DFT results

Q: What does DFT-r2SCAN give for TlNb4O5F in P4/mmm?
A: The unit cell volume is 147.8 Å³ and the number of atoms in the cell is 11.

Task: estimate the DFT-r2SCAN result for TmAgGe in No. 189.
Answer: unit cell volume (Z = 3) 178.7 Å³ and volume per atom 19.85 Å³

Task: estimate the DFT-r2SCAN result for ScAl₆GaP₈ in No. 156.
Answer: unit cell volume (16 atoms) 337.8 Å³ and volume per atom 21.11 Å³

Task: estimate the DFT-r2SCAN result for Li₂Cd₂Ag in No. 83.
Answer: unit cell volume 178.1 Å³ and number of atoms in the cell 10

Q: What does r2SCAN+rVV10 give for Sr2AuBi in Fm-3m?
A: The unit cell volume is 496.2 Å³ and the number of formula units Z is 4.

Q: What does DFT-r2SCAN give for ScNi₂P₂ in No. 164?
A: The unit cell volume is 71.67 Å³ and the number of atoms in the cell is 5.

Q: What does DFT (LDA) give for germanium diselenide (GeSe₂) in No. 164?
A: The unit cell volume (Z = 1) is 63.57 Å³ and the volume per atom is 21.19 Å³.

Q: What does SevenNet-l3i5+D3(BJ) (machine-learned potential) give for tin tetrachloride (SnCl₄) in No. 13?
A: The unit cell volume is 272.7 Å³, the number of atoms in the cell is 10 and the volume per atom is 27.27 Å³.